MgAl2B6 in R-3m; DFT (LDA); mean linear expansion coefficient α at room temperature: 8.090 ×10⁻⁶ K⁻¹; Grüneisen constant γ at room temperature: 1.512; constant-pressure heat capacity at room temperature: 139.50 J/(mol K); S(298.15 K): 96.39 J/(mol K)
Zr2AlSi3 in Amm2; DFT (r2SCAN); distance to the convex hull: 19 meV atom⁻¹; cohesive energy (E_coh): 5.47 eV/atom; total DOS at the Fermi energy: 0.25 per eV per atom; bare Sommerfeld coefficient: 3.60 mJ/(mol K²); density ρ: 4.76 g/cm3